r2SCAN meta-GGA gives the (111) face of α-Rh₂As (top layer Rh, then As) a tensile surface stress averaged over directions of 1.6 N/m.
r2SCAN meta-GGA predicts that the (100) surface of Rb2U2O7 in P21/c (ending in Rb over O) has a tensile surface stress averaged over directions of 0.6 N/m.
r²SCAN+rVV10 predicts that the (1-10) face of C₁₈H₂₈Cl₄N₄O₁₀S₂Zn in P-1, No. 2 (top layer H (out of CHS), then H (out of CH), H, C (out of CH), CH (out of COH), a half-occupied layer of H, N, H (out of CH), Cl, C (out of CH), a half-occupied layer of H, O (out of COH), H, Cl, O, H (out of CH), H, CH₂, C (out of CH), CH, H, CS (out of CHS) and C₂O₂) has a tensile surface stress averaged over directions of 0.1 N/m.
r2SCAN meta-GGA gives the (110) face of Au1 In1 Ti1 in F-43m, No. 216 (top layer Au1 In1 Ti1, then Au1 In1 Ti1) a tensile surface stress averaged over directions of 0.1 N/m.
r2SCAN meta-GGA gives the (10-11) surface of C14 Laves phase TiFe2 in P63/mmc (ending in half a plane of Fe over TiFe) a tensile surface stress averaged over directions of 1.6 N/m.
r2SCAN meta-GGA predicts that the (001) face of Ba2 O5 Ta1 in Pnma, No. 62 (top layer Ba, then O) has a tensile surface stress averaged over directions of 0.3 N/m.
r2SCAN meta-GGA predicts that the (100) face of Ag1 Se1 Tl1 in Pnma, No. 62 (top layer a half-occupied layer of Tl, then AgSe, AgSe and 2 Tl) has a tensile surface stress averaged over directions of 0.6 N/m.
r2SCAN meta-GGA gives the (101) surface of NdRh2P2 in P4/nmm (ending in P over Rh) a tensile surface stress averaged over directions of 1.2 N/m.
r2SCAN meta-GGA predicts that the (110) face of C in Fd-3m, No. 227 (top layer C, then C) has a tensile surface stress averaged over directions of -5.5 N/m.
r2SCAN meta-GGA gives the (111) surface of Heusler YAu2In in Fm-3m (ending in half a plane of In over Au) a tensile surface stress averaged over directions of 0.9 N/m.
r2SCAN meta-GGA predicts that the (010) face of Li1 Si3 Sr2 in Fddd, No. 70 (top layer Li (out of LiSi₂), then Si, 2 Si (out of LiSi₂), 4 Sr, LiSi₂, Si, Si, LiSi₂ and 4 Sr) has a tensile surface stress averaged over directions of 0.4 N/m.
r2SCAN meta-GGA gives the (10-10) surface of Nb2InC MAX phase in P63/mmc (ending in In (out of Nb2In) over 2 Nb (out of Nb2In) and 2 C) a tensile surface stress averaged over directions of 1.4 N/m.
r2SCAN meta-GGA predicts that the (110) face of Cu4 Sc1 Ti1 in P4/mmm, No. 123 (top layer Cu4 Sc1 Ti1, then Cu4 Sc1 Ti1) has a tensile surface stress averaged over directions of 2.3 N/m.
r2SCAN meta-GGA predicts that the (123) face of Ag3 Ga8 Y3 in Immm, No. 71 (top layer Ga, then Ga and YAgGa) has a tensile surface stress averaged over directions of 1.8 N/m.
r2SCAN meta-GGA predicts that the (110) face of B4 Mn1 Pr1 in Pbam, No. 55 (top layer PrB, then B) has a tensile surface stress averaged over directions of 2.4 N/m.
r2SCAN meta-GGA gives the (100) surface of Zr4GeSi in P4/mcc (ending in half a plane of Ge over Zr) a tensile surface stress averaged over directions of 2.1 N/m.
r2SCAN meta-GGA predicts that the (0001) face of Ag1 Cu3 O2 in R-3m, No. 166 (top layer O, then AgCu₃) has a tensile surface stress averaged over directions of 1.3 N/m.
r2SCAN meta-GGA gives the (0001) face of B8 AlAs (top layer a half-occupied layer of As, then Al) a tensile surface stress averaged over directions of 0.6 N/m.